Zn2GeSiAs4 [P2221] by HSE06 hybrid DFT -> volume of the unit cell 355.4 Å³, number of formula units Z 2, volume per atom 22.21 Å³
Mg₁₂TeS₁₁ [Cmmm] by r2SCAN meta-GGA -> volume of the unit cell (Z = 2) 880.3 Å³, volume per atom 18.34 Å³
rhenium boride (ReB₄) [P6₃/mmc] by PBE+D3 -> volume of the unit cell (10 atoms) 79.00 Å³
FeB-type TiSi [Pnma] by vdW-DF-cx -> volume of the unit cell 117.9 Å³, number of formula units Z 4
CoCu intermetallic [R-3m] by LAK -> volume of the unit cell (hexagonal axes) 72.03 Å³, number of formula units Z 3, volume per atom 12.01 Å³
NaCN [P6₃mc] by GGA-PBE -> volume of the unit cell (Z = 2) 129.1 Å³
Mg₂HgHf₃Ti₃Ag₃ [Cmm2] by MACE-MPA-0 (machine-learned potential) -> volume of the unit cell 470.7 Å³, number of atoms in the cell 24
calcium palladium gallium silicide (Ca₂Pd₄Ga₃Si) [P-4m2] by r2SCAN meta-GGA -> volume of the unit cell 184.4 Å³, number of atoms in the cell 10
Sr₂SiGeS₆ [Fm-3m] by mBEEF -> volume of the unit cell (40 atoms) 854.4 Å³
In8P4As3Sb [P3m1] by r2SCAN meta-GGA -> volume of the unit cell 446.3 Å³, number of atoms in the cell 16
SiPb [F-43m] by SevenNet-l3i5 (machine-learned potential) -> volume of the unit cell (Z = 4) 256.4 Å³
barium strontium hafnium sulfide (BaSrHfS₄) [P2₁/m] by GGA-PBEsol -> volume of the unit cell (Z = 2) 389.6 Å³
NaBa2O6Cl [Fm-3m] by MACE-MPA-0 (machine-learned potential) -> volume of the unit cell 619.7 Å³, number of formula units Z 4, volume per atom 15.49 Å³
silver aluminum hafnium oxide (AgAlHf₂O₆) [P4/mmm] by GGA-PBE -> volume of the unit cell 133.2 Å³, number of formula units Z 1
CoPtAl2 [P4/mmm] by BLYP -> volume of the unit cell 55.72 Å³, number of atoms in the cell 4
K₂TlAsBr₆ [R3] by r²SCAN+rVV10 -> volume of the unit cell (hexagonal axes, Z = 3) 1048 Å³
Ag₄InGa intermetallic [Cmcm] by GGA-PBEsol -> volume of the unit cell 420.6 Å³, number of formula units Z 4
Ag₂Li₂Ta₃NbO₁₂ [R3] by GGA-PBEsol -> volume of the unit cell (hexagonal axes) 684.6 Å³, number of formula units Z 3, volume per atom 11.41 Å³
silver aluminum sulfide (AgAlS₂) [P3m1] by HSE06 hybrid DFT -> volume of the unit cell 73.42 Å³, number of atoms in the cell 4
Ti₅W₄Al intermetallic [P4/mmm] by GGA-PBEsol -> volume of the unit cell 156.1 Å³, number of atoms in the cell 10
Ge₇Si [P3m1] by PET-OMAD-S (machine-learned potential) -> volume of the unit cell 178.9 Å³, number of formula units Z 1
zinc iridium selenide (ZnIr₂Se₄) [Fd-3m] by r2SCAN meta-GGA -> volume of the unit cell (56 atoms) 1158 Å³
rubidium tin iridium oxide (Rb₂SnIrO₆) [Fm-3m] by HSE06 hybrid DFT -> volume of the unit cell (Z = 4) 515.6 Å³
RbZnSbCl₆ [P312] by GGA-PBEsol -> volume of the unit cell (9 atoms) 276.2 Å³
CsCl-type CsI by r²SCAN+rVV10, at 300 K with vibrations -> volume of the unit cell 96.84 Å³, number of formula units Z 1
rubidium zinc aluminum phosphide (RbZnAlP₂) [Pnma] by r2SCAN meta-GGA -> volume of the unit cell 435.0 Å³, number of atoms in the cell 20
Ta₂RuPdSn₂ intermetallic [I-42d] by GGA-PBE -> volume of the unit cell 482.6 Å³, number of atoms in the cell 24
scandium indium selenide (ScInSe₃) [R3m] by r²SCAN+rVV10 -> volume of the unit cell (hexagonal axes) 396.8 Å³, number of formula units Z 3
antiperovskite Mn₃HgN by HSE06 hybrid DFT (remark: not the ground state) -> volume of the unit cell 73.66 Å³, number of atoms in the cell 5, volume per atom 14.73 Å³
CoNiAg₆ intermetallic [Cmmm] by GGA-PBEsol -> volume of the unit cell (Z = 2) 244.7 Å³, volume per atom 15.29 Å³
AgAl intermetallic [Cmmm] by DFT-LDA -> volume of the unit cell 63.87 Å³, number of formula units Z 2, volume per atom 15.97 Å³
magnesium nickel oxide (Mg₄NiO₅) [C2/m] by GGA-PBEsol -> volume of the unit cell (Z = 2) 184.8 Å³